[r²SCAN+rVV10] amorphous As₅₀Sb₉P₉S₃₂ (at.%) (remark: a learned potential made the glass): harmonic specific heat at 100 K = 0.243 J/g·K, harmonic specific heat at 150 K = 0.305 J/g·K, harmonic specific heat at 200 K = 0.340 J/g·K, harmonic specific heat at 250 K = 0.360 J/g·K, harmonic specific heat at 300 K = 0.372 J/g·K, harmonic specific heat at 400 K = 0.386 J/g·K
[r²SCAN+rVV10] Rb₃TeBr [Pnma]: number of electrons in occupied 4p states per Rb atom = 6.0, centroid of the occupied Rb 4p PDOS (E_VBM = 0) = -11.22 eV, number of electrons in occupied 5s states per Te atom = 1.8, centroid of the occupied Te 5s PDOS (E_VBM = 0) = -8.71 eV, number of electrons in occupied 5p states per Te atom = 5.4, centroid of the occupied Te 5p PDOS (E_VBM = 0) = -0.34 eV
[DD-RSH-CAM] zinc blende cadmium selenide [F4̄3m], Cdᵢ (remark: further charges may be stable): transition level ε(2+/+) measured from the VBM = 1.96 eV, transition level ε(2+/+) measured down from the CBM = 0.06 eV, transition level ε(+/0) measured from the VBM = 2.00 eV, transition level ε(+/0) measured down from the CBM = 0.01 eV
[r²SCAN+U] manganese hexafluorozirconate [R3̄]: B/G = 0.47, longitudinal sound velocity = 2.90 km/s, transverse sound velocity = 2.16 km/s, average sound velocity = 2.32 km/s, Debye characteristic temperature = 272 K, κph,min = 0.62 W m⁻¹ K⁻¹
[HSE06 + SOC] BaSrBiSbO₆ [R3], p-type conduction: Seebeck coefficient α for a doping density of 1e+18/cm³ at 300 K = 635 μV/K, Seebeck coefficient α for a doping density of 1e+19/cm³ at 300 K = 438 μV/K, Seebeck coefficient α for a doping density of 1e+20/cm³ at 300 K = 245 μV/K, Seebeck coefficient α for a doping density of 1e+21/cm³ at 300 K = 78 μV/K
[r²SCAN+rVV10] (NH4)2HgCl4·H2O [Pbam]: EFG Vzz (O) = -13.0 ×10²¹ V/m², (Vxx − Vyy)/Vzz at the O site = 0.88, magnitude of the O quadrupole coupling constant = 8.07 MHz, highest ν_NQR(O) = 2.18 MHz
[r²SCAN] KScO₂ [R3̄m], at 300 K: 50% thermal conductivity accumulation frequency = 116 1/cm, 90% thermal conductivity accumulation frequency = 286 1/cm
[r²SCAN] orthorhombic palladium diselenide, Hf_Pd, 1 in 8: calculated electronic gap between occupied and empty levels = 0.000 eV
[HSE] C4H7N2O3PZn [P212121]: calculated bandgap = 6.04 eV
[r²SCAN+rVV10] Cs₃Mg₂Cl₇ [I4/mmm] (remark: without LO-TO splitting): ω_max(Γ) = 297 1/cm
[r²SCAN+rVV10] P6₃/mmc molybdenum ditelluride (0001)/Fm3̄m zirconia (111) interface: work of interfacial separation = 0.497 J/m2, shortest distance across the interface = 3.43 Å, interface dipole = -0.495 eV
[r²SCAN] Na₂PaPuS₄ [P2/m]: number of electrons in occupied 3p states per S atom = 4.7, EF-referenced center of mass of the occupied S 3p partial DOS = -4.00 eV
[r²SCAN] CsSe2IO8 [C2/m]: energy above hull (E_hull) = 23 meV per atom, cohesive energy per atom = 3.25 eV per atom, crystallographic density Dx = 4.15 g cm⁻³, DFT+SOC formation energy = -0.774 eV per atom
[r²SCAN+rVV10 with HSE06 band edges] P4/mbm Nb₃Si₂ (110) deposited on I4/m CsAgO (110) (remark: this method failed a lab check: a barrier's change between two metals on one substrate): electron Schottky barrier = 0.29 eV, hole Schottky barrier = 2.44 eV
[r²SCAN] Pb4FeSb6S14 [P21/c], 121Sb Mössbauer spectrum: ⟨δ⟩ relative to InSb = -5.29 mm/s
[HSE06 + SOC] interface of indium phosphide with In₀.₆₂₅Ga₀.₃₇₅As₀.₈₇₅P₀.₁₂₅ on a (110) InP substrate: conduction-band offset (In₀.₆₂₅Ga₀.₃₇₅As₀.₈₇₅P₀.₁₂₅ minus InP) = -0.294 eV, valence-band offset (InP minus In₀.₆₂₅Ga₀.₃₇₅As₀.₈₇₅P₀.₁₂₅) = -0.424 eV, calculated Eg(InP) = 1.384 eV, calculated Eg(In₀.₆₂₅Ga₀.₃₇₅As₀.₈₇₅P₀.₁₂₅) = 0.667 eV
[r²SCAN+rVV10] TlGdP₂S₆ [P2₁]: magnetization M = 0.70 Bohr magnetons per atom
[HISS] TiRh₂Ga [I4/mmm]: wavenumber of the lowest-lying optical phonon at the Brillouin zone centre (negative if imaginary) = 152.2 1/cm
[r²SCAN] BaGeSi3O9 [P-6c2]: crystallographic density Dx = 4.03 g cm⁻³, formation energy ΔEcp relative to the most competing phases = -17 meV per atom, cohesive energy per atom = 6.12 eV per atom
[GGA-PBEsol] YCuSnSe₂S [Cc], +2.4% biaxial strain in the (100) plane, other dimensions held: wavenumber of the lowest-lying optical phonon at the Brillouin zone centre (negative if imaginary) = 39.90 1/cm
[r²SCAN] Sr₃MgGe₂O₈ [C2/c], at 300 K: phonon thermal conductivity = 1.6 W m⁻¹ K⁻¹, isotopically pure lattice thermal conductivity = 1.6 W m⁻¹ K⁻¹, lattice thermal conductivity including grain-boundary scattering (100 nm grains) = 1.4 W m⁻¹ K⁻¹, lattice thermal diffusivity αL = 0.65 mm²/s, heat capacity at constant volume (Cv) = 2.41 MJ/(m³ K), heat-capacity-weighted mean anharmonic linewidth relative to frequency (%) = 5.5
[r²SCAN+rVV10] Fd3̄m LaRu₂ (100)/P6₃mc gallium nitride (112̄0) interface (remark: this method failed a lab check: work of separation): work of interfacial separation = 2.88 J/m2
[r²SCAN+rVV10] LaY₄Bi₅ [Immm]: imaginary dielectric function ε2 (interband only) at 0.5 eV = 3.2, imaginary dielectric function ε2 (interband only) at 0.75 eV = 1.9, imaginary dielectric function ε2 (interband only) at 1 eV = 11, imaginary dielectric function ε2 (interband only) at 1.25 eV = 15, imaginary dielectric function ε2 (interband only) at 1.5 eV = 14, imaginary dielectric function ε2 (interband only) at 2 eV = 13
[r²SCAN] Hf₂TaPd [P4/mmm]: formation energy from the elements = -0.33 eV per atom